Simulation summary

We ran Boltzmann transport at a constant relaxation time (r2SCAN's bands fitted to HSE06's, with spin-orbit coupling) on Cd4ZnS5 in Cmc21, no. 36 (temperature: 600, bands: hse06, doping: 21) and found that its power factor S²σ at optimal electron doping at 600 K for a relaxation time of 10 fs is 4.7 μW/(cm K²), its doping-optimised n-type power factor along the most favourable axis at 600 K for a 10 fs scattering time is 4.9 μW/(cm K²), its best-to-worst-axis S²σ ratio at 600 K, at the electron concentration that maximises the best-axis S²σ is 1.1, its CRTA Seebeck coefficient α at a p-type doping level of 10²¹ cm⁻³ and 600 K is 115.8 μV K⁻¹, its inertial (conductivity) effective mass at 10²¹ holes/cm³ and 600 K is 1.36 m_e and its hole complexity factor at 600 K and p = 10²¹ cm⁻³ is 2.0.